DFT results

## Sr2Sc4As3O2 in I4/mmm
r²SCAN results
energy above hull: 27 meV/atom
cohesive energy: 5.15 eV/atom
states at Fermi level: 0.39 per eV per atom
unenhanced Sommerfeld coefficient: 10.1 mJ/(mol K²)
density: 4.63 g/cm³

## SrVO3Cl in Pnma
r²SCAN results
isochoric heat capacity (50 K): 28.2 J/(mol K)
isochoric heat capacity (100 K): 63.6 J/(mol K)
isochoric heat capacity (200 K): 99.6 J/(mol K)
isochoric heat capacity (298 K): 118.2 J/(mol K)
isochoric heat capacity (600 K): 138.6 J/(mol K)
isochoric heat capacity (1000 K): 145.2 J/(mol K)

## LaFe2Si in P6_3/mmc
PBEsol+DMFT results
electronic heat capacity coefficient γ: 61.60 mJ/(mol K²)

## HfGe2TiO8 in Cmm2
r²SCAN results
lowest optical phonon at the zone centre (negative if imaginary): 92.41 cm⁻¹
mean linear thermal expansion coefficient at 300 K: 4.653 10⁻⁶/K
mean Grüneisen parameter at 300 K: 1.131
heat capacity at constant pressure at 300 K: 218.2 J/(mol K)
entropy at 298.15 K: 194.9 J/(mol K)

## CaAg2F6 in P-1
r2SCAN+rVV10 results
isochoric heat capacity (50 K): 42.3 J/(mol K)
isochoric heat capacity (100 K): 104.4 J/(mol K)
isochoric heat capacity (200 K): 173.7 J/(mol K)
isochoric heat capacity (298 K): 198.9 J/(mol K)
isochoric heat capacity (600 K): 217.8 J/(mol K)
isochoric heat capacity (1000 K): 222.3 J/(mol K)

## NaEuGa4 in P-6m2
r²SCAN results
energy above hull: 12 meV/atom
cohesive energy: 2.87 eV/atom
states at Fermi level: 0.54 per eV per atom
unenhanced Sommerfeld coefficient: 7.62 mJ/(mol K²)
density: 6.05 g/cm³

## Sr6IrAu2 in Pnnm
r²SCAN results
energy above hull: 36 meV/atom
cohesive energy: 3.19 eV/atom
states at Fermi level: 0.55 per eV per atom
unenhanced Sommerfeld coefficient: 11.61 mJ/(mol K²)
density: 5.10 g/cm³
formation energy with spin-orbit coupling: -0.426 eV/atom

## B2 ScPd
r²SCAN results
isochoric heat capacity (50 K): 21.2 J/(mol K)
isochoric heat capacity (100 K): 36.4 J/(mol K)
isochoric heat capacity (200 K): 45.6 J/(mol K)
isochoric heat capacity (298 K): 47.8 J/(mol K)
isochoric heat capacity (600 K): 49.4 J/(mol K)
isochoric heat capacity (1000 K): 49.6 J/(mol K)

## VW2TiSi8 in P4/mmm
PBEsol+DMFT results
electronic heat capacity coefficient γ: 8.92 mJ/(mol K²)

## gamma-MoC in P-6m2
r²SCAN results
energy above hull: 0.0 meV/atom
cohesive energy: 6.78 eV/atom
states at Fermi level: 0.19 per eV per atom
unenhanced Sommerfeld coefficient: 0.90 mJ/(mol K²)
density: 8.67 g/cm³
measured: density = 8.65 g/cm³ (γ, hexagonal); MoC (phase not stated): Sommerfeld coefficient = 4.4 mJ/(mol K²) (nearly stoichiometric, composition closest to 1:1)

## ScTiCo4 in F-43m
r²SCAN results
energy above hull: 41 meV/atom
cohesive energy: 4.84 eV/atom
states at Fermi level: 0.88 per eV per atom
unenhanced Sommerfeld coefficient: 12.42 mJ/(mol K²)
density: 6.97 g/cm³

## AgCuSnSe4 in Imma
r²SCAN results
energy above hull: 90 meV/atom
cohesive energy: 3.08 eV/atom
states at Fermi level: 0.46 per eV per atom
unenhanced Sommerfeld coefficient: 7.56 mJ/(mol K²)
density: 6.13 g/cm³
formation energy with spin-orbit coupling: -0.198 eV/atom